When monoclinic Cl6 Ir1 Na1 (space group C2/c) is calculated with r2SCAN+rVV10, the net magnetic moment μ is 0.00 Bohr magnetons per atom. We ran r2SCAN+D3(BJ) on monoclinic S1 Si1 Te1 (space group P21/c) and found that its mean atomic volume is 29.1 Å^3/atom. When chromium at the zinc position (CrZn) in trigonal ordered Cd0.5Zn0.5Se (space group P3m1) (in the growth regime where the defect forms most readily) is calculated with r2SCAN+rVV10 with HSE06 band edges, the defect formation energy at mid-gap is 0.72 eV. When a tetragonal Ge1 Mg3 Te16 Zn12(100) slab (space group I-4m2) is calculated with r2SCAN, the surface formation energy is 0.29 J m⁻². When trigonal Fe3 Mn4 Se8 (space group P-3m1) (double counting: fixed, bands: pbesol, kelvin: 600) is calculated with PBEsol+DMFT at 600 K with a fixed double counting, paramagnetic, the PM-state E_gap (DMFT) is 0.0 eV, the largest dynamically screened local magnetic moment along a single axis in the paramagnetic phase (DMFT) is 4.18 Bohr magnetons and the largest instantaneous local magnetic moment along one axis from DMFT is 4.26 Bohr magnetons. We ran r2SCAN on tetragonal Mn1 Pt6 Sb1 (space group P4/mmm) and found that its K0 is 218 GPa. When HfCo7 (space group P4/mmm) is calculated with r2SCAN, the m(Hf) is -0.31 Bohr magnetons. When Ir(001) on BeAl2O4(100) (olivine structure) is calculated with r2SCAN+rVV10, the interlayer distance at the interface is 1.82 Å. When triclinic Cu1 O24 P6 Sn2 Ti3 (space group P1) is calculated with r2SCAN+U, the principal component of the electric field gradient at the copper site is 27.7 ×10²¹ V/m², the EFG asymmetry parameter η at the Cu site is 0.19, the unsigned quadrupole coupling constant (QCC) of Cu is 148 MHz and the highest Cu NQR frequency is 74.2 MHz. We ran r2SCAN on NiAgZn6 (space group P4/mmm) and found that its bare conduction-electron plasma energy Ep is 7.60 eV, its smallest principal value of unscreened ħω_p is 6.62 eV, its lowest plasmon frequency is 12.28 eV, its localized surface plasmon resonance quality factor −ε1/ε2 at 633 nm is 0.57, its fraction of incident sunlight absorbed by an opaque specimen is 25 % and its visible transmittance T_vis at a film thickness of 10 nm is 20 %. When a vacant lithium site (VLi) in orthorhombic Al1 K2 Li1 P2 (space group Ibam) (in the growth regime where the defect forms most readily) is calculated with r2SCAN with HSE06 band edges (remark: further charges may be stable), the formation energy in the 0 charge state with the Fermi level at the valence band maximum is 1.30 eV and the formation energy in the -1 charge state with the Fermi level at the valence band maximum is 1.63 eV. When Y8Ga3Te4Se (space group R-3m) is calculated with r2SCAN+rVV10, the N(EF) with SOC is 0.43 per eV per atom. We ran r2SCAN on ScGaAlN3 (space group P3m1) (+1% uniaxial strain along [1-100]) and found that its lowest optical phonon frequency at Γ (imaginary shown as negative) is 128.8 cm-1, its mean κ_lat (T = 300 K) is 9.695 W/(m K), its lattice thermal conductivity κ⊥ (normal to c) at 300 K is 10.57 W/(m K), its lattice contribution to the c-axis thermal conductivity at 300 K is 7.938 W/(m K) and its average κL at 300 K (isotopically pure) is 9.726 W/(m K). When tetragonal Cl4 I2 Rb2 Se1 (space group I4/m) is calculated with r2SCAN+rVV10, the energy separation ΔE to the next valence band is 0.00 eV. When monoclinic Cd1 Cu2 Ge1 Se3 Te1 (space group Cm) is calculated with r2SCAN+rVV10 (remark: may be too low, without LO-TO splitting), the highest phonon frequency ω_max is 268 cm-1. We ran BLYP on rhombohedral Co1 F6 Na1 (space group R-3) and found that its net magnetic moment μ is 0.25 Bohr magnetons per atom. When tetragonal H2 Hf1 Mn2 (space group I-4) (double counting: fixed, bands: r2scan, kelvin: 600) is calculated with r2SCAN+DMFT at 600 K with a fixed double counting, paramagnetic, the PM-state E_gap (DMFT) is 0.0 eV, the largest dynamically screened local magnetic moment along a single axis in the paramagnetic phase (DMFT) is 1.91 Bohr magnetons and the largest instantaneous local magnetic moment along one axis from DMFT is 2.71 Bohr magnetons. We ran r2SCAN+rVV10 on LiAgSnCl4 (space group Imma) and found that its principal component of the electric field gradient at the tin site is -2.59 ×10²¹ V/m² and its EFG asymmetry parameter η at the Sn site is 0.17. When monoclinic As3 Bi4 Se1 (space group Pm) is calculated with r2SCAN+rVV10, the C_abs/V of a small sphere in water (400–700 nm) is 6.4 μm²/μm³ and the C_abs/V of a small sphere in water (700–1350 nm) is 2.2 μm²/μm³. When a sheet of Bi3SbGa2Te9 (space group Cm) (1 layer) is calculated with PET-MAD-S 1.6 (machine-learned potential) (remark: doubtful: it includes the strain energy of another functional's geometry), the enthalpy of formation is -0.22 eV/atom. When Zn vacancy in AgZn3InS5 (space group P1) (site 1a at 0.5 0.34 0.01, in the growth that favours it most) is calculated with r2SCAN with HSE06 band edges (remark: further charges may be stable), the defect formation energy at mid-gap is 1.19 eV. When hexagonal Ca1 Ga2 P2 (space group P63/mmc) is calculated with HSE06, the clamped-ion dielectric permittivity ε(∞) is 9.86, the refractive index is 3.14, the birefringence is 0.036, the below-gap reflectance is 0.267 and the electronic polarizability is 18.7 Å³ per formula unit. When HfO2(001) (baddeleyite structure) with a Sb(0001) overlayer is calculated with r2SCAN+rVV10 with HSE06 band edges, the n-type Schottky barrier is 1.93 eV. We ran r2SCAN on tetragonal Ba4 Ga1 Mg3 (space group P4/mmm) and found that its CIELAB lightness L* is 79, its CIELAB a* (+ red, − green) is -1, its CIE b* is 2 and its C*ab is 2. When monoclinic ordered SiTe1.5S0.5 (space group C2) is calculated with PBEsol, the K0 is 18 GPa. When hole transport in stillwellite-type CaBPO5 is calculated with HSE06 + spin-orbit coupling, the Seebeck coefficient α for a doping density of 1e+18/cm³ at 300 K is 656 uV/K, the Seebeck coefficient α for a doping density of 1e+19/cm³ at 300 K is 458 uV/K, the Seebeck coefficient α for a doping density of 1e+20/cm³ at 300 K is 267 uV/K and the Seebeck coefficient α for a doping density of 1e+21/cm³ at 300 K is 91 uV/K. We ran r2SCAN on monoclinic Ag2 Bi1 Pd2 (space group C2/m) and found that its N(EF) with SOC is 0.37 per eV per atom. We ran r2SCAN on Br_i migration in bixbyite In2O3 (singly positive) (remark: this method missed its lab check) and found that its activation energy for 3D migration is 1.11 eV. We ran a thermal average over PBEsol's bands (fitted to HSE06's, with spin-orbit coupling) on cubic As1 Rh1 S1 (space group P213) and found that its valence-band conductivity effective mass based on HSE06 bands is 0.404 mₑ. When Tl3InP2As2 (space group C2) is calculated with PBEsol, the lowest optical phonon frequency at Γ (imaginary shown as negative) is 33.49 cm-1. We ran r2SCAN on monoclinic Au8 Sn2 Zn1 (space group C2/m) and found that its enthalpy of formation is -0.06 eV/atom. We ran r2SCAN+U on triclinic Ag1 Cu2 F8 Si1 (space group P-1) and found that its average atomic basin volume of silver from Bader analysis is 19.9 Å³, its average atomic basin volume of copper from Bader analysis is 11.9 Å³, its average atomic basin volume of silicon from Bader analysis is 2.3 Å³ and its average atomic basin volume of fluorine from Bader analysis is 12.8 Å³.